Compound; Space group; Method; Calculated band gap [eV]
HgAs2; P43212; HSE06 hybrid DFT; 0.86